{"formula": "VWAsP", "sg": "Pmn2_1", "xc": "DFT (r2SCAN)", "electric field gradient V_zz at V [×10²¹ V/m²]": -1.59, "electric field gradient asymmetry η at the vanadium nucleus": 0.88, "abs(C_Q) for V [MHz]": 2.00, "highest V NQR frequency [MHz]": 0.392, "electric field gradient V_zz at W [×10²¹ V/m²]": 16.0, "electric field gradient asymmetry η at the tungsten nucleus": 0.08}
{"formula": "SrBi7Ti6O24", "sg": "P1", "xc": "DFT (r2SCAN)", "electric field gradient V_zz at Sr [×10²¹ V/m²]": -2.51, "electric field gradient asymmetry η at the strontium nucleus": 0.67, "abs(C_Q) for Sr [MHz]": 18.5, "highest Sr NQR frequency [MHz]": 2.97}
{"formula": "BaSi6N8", "sg": "Imm2", "xc": "DFT (r2SCAN)", "electric field gradient V_zz at Ba [×10²¹ V/m²]": 9.82, "electric field gradient asymmetry η at the barium nucleus": 0.77, "abs(C_Q) for Ba [MHz]": 56.0, "highest Ba NQR frequency [MHz]": 30.7}
{"formula": "MgAgAl3", "sg": "P2_1/m", "xc": "DFT (r2SCAN)", "electric field gradient V_zz at Mg [×10²¹ V/m²]": 1.06, "electric field gradient asymmetry η at the magnesium nucleus": 0.90, "abs(C_Q) for Mg [MHz]": 5.11, "highest Mg NQR frequency [MHz]": 1.37, "electric field gradient V_zz at Ag [×10²¹ V/m²]": -1.29, "electric field gradient asymmetry η at the silver nucleus": 0.47}
{"formula": "AgPdSn2F11", "sg": "C2/m", "xc": "DFT (r2SCAN)", "electric field gradient V_zz at Ag [×10²¹ V/m²]": 6.44, "electric field gradient asymmetry η at the silver nucleus": 0.68, "electric field gradient V_zz at Sn [×10²¹ V/m²]": -10.6, "electric field gradient asymmetry η at the tin nucleus": 0.79}
{"formula": "SrHfZn4", "sg": "P6/mmm", "xc": "DFT (r2SCAN)", "electric field gradient V_zz at Sr [×10²¹ V/m²]": -7.87, "electric field gradient asymmetry η at the strontium nucleus": 0.00, "abs(C_Q) for Sr [MHz]": 58.1, "highest Sr NQR frequency [MHz]": 9.68, "electric field gradient V_zz at Hf [×10²¹ V/m²]": 1.86, "electric field gradient asymmetry η at the hafnium nucleus": 0.00}
{"formula": "Ca2LaZn3", "sg": "Cmmm", "xc": "DFT (r2SCAN)", "electric field gradient V_zz at La [×10²¹ V/m²]": -0.90, "electric field gradient asymmetry η at the lanthanum nucleus": 0.72, "abs(C_Q) for La [MHz]": 4.47, "highest La NQR frequency [MHz]": 0.905}
{"formula": "C5H8N6O", "sg": "P2_1/c", "xc": "r²SCAN+rVV10", "electric field gradient V_zz at O [×10²¹ V/m²]": -12.5, "electric field gradient asymmetry η at the oxygen nucleus": 0.87, "abs(C_Q) for O [MHz]": 7.74, "highest O NQR frequency [MHz]": 2.09}
{"formula": "Ag2ThCl6", "sg": "Pnnm", "xc": "r²SCAN+rVV10", "electric field gradient V_zz at Ag [×10²¹ V/m²]": -0.59, "electric field gradient asymmetry η at the silver nucleus": 0.26, "electric field gradient V_zz at Th [×10²¹ V/m²]": -1.56, "electric field gradient asymmetry η at the thorium nucleus": 0.47, "abs(C_Q) for Th [MHz]": 118, "highest Th NQR frequency [MHz]": 33.9}
{"formula": "LaAg2In3", "sg": "Immm", "xc": "DFT (r2SCAN)", "electric field gradient V_zz at La [×10²¹ V/m²]": 6.32, "electric field gradient asymmetry η at the lanthanum nucleus": 0.33, "abs(C_Q) for La [MHz]": 31.5, "highest La NQR frequency [MHz]": 6.67}
{"formula": "Sc3Ir2PdSn3", "sg": "P-62m", "xc": "DFT (r2SCAN)", "electric field gradient V_zz at Sc [×10²¹ V/m²]": 3.07, "electric field gradient asymmetry η at the scandium nucleus": 0.62, "abs(C_Q) for Sc [MHz]": 16.4, "highest Sc NQR frequency [MHz]": 3.36, "electric field gradient V_zz at Pd [×10²¹ V/m²]": 8.11, "electric field gradient asymmetry η at the palladium nucleus": 0.00}
{"formula": "Rb3GdSb2O6", "sg": "P-3m1", "xc": "DFT (r2SCAN)", "electric field gradient V_zz at Gd [×10²¹ V/m²]": -2.25, "electric field gradient asymmetry η at the gadolinium nucleus": 0.00, "abs(C_Q) for Gd [MHz]": 69.1, "highest Gd NQR frequency [MHz]": 34.6, "electric field gradient V_zz at Sb [×10²¹ V/m²]": -30.3, "electric field gradient asymmetry η at the antimony nucleus": 0.00}
{"formula": "CaFeO3", "sg": "P-1", "xc": "r²SCAN+U", "electric field gradient V_zz at Ca [×10²¹ V/m²]": 3.73, "electric field gradient asymmetry η at the calcium nucleus": 0.61, "abs(C_Q) for Ca [MHz]": 3.68, "highest Ca NQR frequency [MHz]": 0.758}
{"formula": "Co2FeGe", "sg": "P4/mmm", "xc": "DFT (r2SCAN)", "electric field gradient V_zz at Co [×10²¹ V/m²]": -4.05, "electric field gradient asymmetry η at the cobalt nucleus": 0.00, "abs(C_Q) for Co [MHz]": 41.1, "highest Co NQR frequency [MHz]": 8.81, "electric field gradient V_zz at Fe [×10²¹ V/m²]": 2.88, "electric field gradient asymmetry η at the iron nucleus": 0.00}
{"formula": "Zr5Fe2", "sg": "C2/c", "xc": "DFT (r2SCAN)", "electric field gradient V_zz at Fe [×10²¹ V/m²]": 5.57, "electric field gradient asymmetry η at the iron nucleus": 0.79}
{"formula": "BaScPd2Ga2", "sg": "P-3m1", "xc": "DFT (r2SCAN)", "electric field gradient V_zz at Ba [×10²¹ V/m²]": -13.3, "electric field gradient asymmetry η at the barium nucleus": 0.00, "abs(C_Q) for Ba [MHz]": 76.1, "highest Ba NQR frequency [MHz]": 38.0, "electric field gradient V_zz at Sc [×10²¹ V/m²]": 1.68, "electric field gradient asymmetry η at the scandium nucleus": 0.00}
{"formula": "Sc6CAs2", "sg": "P2_1/c", "xc": "DFT (r2SCAN)", "electric field gradient V_zz at C [×10²¹ V/m²]": -0.49, "electric field gradient asymmetry η at the carbon nucleus": 0.82, "electric field gradient V_zz at As [×10²¹ V/m²]": -5.85, "electric field gradient asymmetry η at the arsenic nucleus": 0.27, "abs(C_Q) for As [MHz]": 44.0, "highest As NQR frequency [MHz]": 22.3}
{"formula": "BaAu2In", "sg": "R-3m", "xc": "DFT (r2SCAN)", "electric field gradient V_zz at Ba [×10²¹ V/m²]": -9.02, "electric field gradient asymmetry η at the barium nucleus": 0.00, "abs(C_Q) for Ba [MHz]": 51.5, "highest Ba NQR frequency [MHz]": 25.7, "electric field gradient V_zz at In [×10²¹ V/m²]": 13.7, "electric field gradient asymmetry η at the indium nucleus": 0.00}
{"formula": "Ca2RhIr3Ge4", "sg": "P-4m2", "xc": "DFT (r2SCAN)", "electric field gradient V_zz at Ca [×10²¹ V/m²]": 0.96, "electric field gradient asymmetry η at the calcium nucleus": 0.26, "abs(C_Q) for Ca [MHz]": 0.950, "highest Ca NQR frequency [MHz]": 0.202, "electric field gradient asymmetry η at the rhodium nucleus": 0.00}
{"formula": "SrPdCuAl5", "sg": "Imm2", "xc": "DFT (r2SCAN)", "electric field gradient V_zz at Sr [×10²¹ V/m²]": 5.74, "electric field gradient asymmetry η at the strontium nucleus": 0.07, "abs(C_Q) for Sr [MHz]": 42.4, "highest Sr NQR frequency [MHz]": 7.06, "electric field gradient V_zz at Cu [×10²¹ V/m²]": -0.47, "electric field gradient asymmetry η at the copper nucleus": 0.17}
{"formula": "C8H10N4Se2", "sg": "C2/c", "xc": "r²SCAN+rVV10", "electric field gradient V_zz at Se [×10²¹ V/m²]": -64.4, "electric field gradient asymmetry η at the selenium nucleus": 0.41}
{"formula": "RbKNa2I4", "sg": "P2/m", "xc": "r²SCAN+rVV10", "electric field gradient V_zz at Rb [×10²¹ V/m²]": -1.60, "electric field gradient asymmetry η at the rubidium nucleus": 0.28, "abs(C_Q) for Rb [MHz]": 5.17, "highest Rb NQR frequency [MHz]": 2.62, "electric field gradient V_zz at K [×10²¹ V/m²]": -0.65, "electric field gradient asymmetry η at the potassium nucleus": 0.21}
{"formula": "FrGaSeS", "sg": "P-1", "xc": "r²SCAN+rVV10", "electric field gradient V_zz at Fr [×10²¹ V/m²]": 14.6, "electric field gradient asymmetry η at the francium nucleus": 0.28, "electric field gradient V_zz at Ga [×10²¹ V/m²]": -1.30, "electric field gradient asymmetry η at the gallium nucleus": 0.73, "abs(C_Q) for Ga [MHz]": 5.35, "highest Ga NQR frequency [MHz]": 2.90}
{"formula": "SrBiO2I", "sg": "Cmcm", "xc": "DFT (r2SCAN)", "electric field gradient V_zz at I [×10²¹ V/m²]": 4.31, "electric field gradient asymmetry η at the iodine nucleus": 0.06, "abs(C_Q) for I [MHz]": 71.6, "highest I NQR frequency [MHz]": 21.5}
{"formula": "Ra2MgB6O12", "sg": "R-3", "xc": "DFT (r2SCAN)", "electric field gradient V_zz at Ra [×10²¹ V/m²]": 16.6, "electric field gradient asymmetry η at the radium nucleus": 0.00, "electric field gradient V_zz at Mg [×10²¹ V/m²]": -0.49, "electric field gradient asymmetry η at the magnesium nucleus": 0.00, "abs(C_Q) for Mg [MHz]": 2.38, "highest Mg NQR frequency [MHz]": 0.713}
{"formula": "Ba2NpSe2S2", "sg": "I4/mmm", "xc": "r²SCAN+rVV10", "electric field gradient V_zz at Ba [×10²¹ V/m²]": -4.48, "electric field gradient asymmetry η at the barium nucleus": 0.00, "abs(C_Q) for Ba [MHz]": 25.6, "highest Ba NQR frequency [MHz]": 12.8, "electric field gradient V_zz at Se [×10²¹ V/m²]": -5.06, "electric field gradient asymmetry η at the selenium nucleus": 0.01}
{"formula": "Hf2Ni3PdAl2", "sg": "P-4m2", "xc": "DFT (r2SCAN)", "electric field gradient V_zz at Hf [×10²¹ V/m²]": -1.99, "electric field gradient asymmetry η at the hafnium nucleus": 0.36, "abs(C_Q) for Hf [MHz]": 162, "highest Hf NQR frequency [MHz]": 34.2, "electric field gradient V_zz at Pd [×10²¹ V/m²]": 0.37, "electric field gradient asymmetry η at the palladium nucleus": 0.00}
{"formula": "BiTaO4", "sg": "I4_1/a", "xc": "DFT (r2SCAN)", "electric field gradient V_zz at Bi [×10²¹ V/m²]": -0.32, "electric field gradient asymmetry η at the bismuth nucleus": 0.00, "abs(C_Q) for Bi [MHz]": 3.26, "highest Bi NQR frequency [MHz]": 0.543, "electric field gradient V_zz at Ta [×10²¹ V/m²]": 17.6, "electric field gradient asymmetry η at the tantalum nucleus": 0.00}
{"formula": "TlAlVF6", "sg": "Imma", "xc": "r²SCAN+U", "electric field gradient V_zz at V [×10²¹ V/m²]": -1.62, "electric field gradient asymmetry η at the vanadium nucleus": 0.88, "abs(C_Q) for V [MHz]": 2.03, "highest V NQR frequency [MHz]": 0.399}
{"formula": "Ag2GaAl2", "sg": "R-3m", "xc": "DFT (r2SCAN)", "electric field gradient V_zz at Al [×10²¹ V/m²]": -0.86, "electric field gradient asymmetry η at the aluminum nucleus": 0.00, "abs(C_Q) for Al [MHz]": 3.04, "highest Al NQR frequency [MHz]": 0.913}
{"formula": "Sr2GaSnAs", "sg": "P2_1/m", "xc": "r²SCAN+rVV10", "electric field gradient V_zz at Ga [×10²¹ V/m²]": 12.5, "electric field gradient asymmetry η at the gallium nucleus": 0.27, "abs(C_Q) for Ga [MHz]": 51.6, "highest Ga NQR frequency [MHz]": 26.1, "electric field gradient V_zz at Sn [×10²¹ V/m²]": -6.73, "electric field gradient asymmetry η at the tin nucleus": 0.91}
{"formula": "C24H32N2O4", "sg": "P-1", "xc": "r²SCAN+rVV10", "electric field gradient V_zz at N [×10²¹ V/m²]": -7.25, "electric field gradient asymmetry η at the nitrogen nucleus": 0.06, "abs(C_Q) for N [MHz]": 3.58, "highest N NQR frequency [MHz]": 2.74}